## trigonal K3Sc(BO3)2 (P-3m1, #164)
DFT (r2SCAN) results
electron density of states mass: 0.69 m_e
effective density of conduction states at 300 K: 1.4e+19 per cm³
distance to the next conduction band: 1.07 eV
hole mass: 1.8 m_e
hole density of states mass: 3.5 m_e
effective density of valence states at 300 K: 1.6e+20 per cm³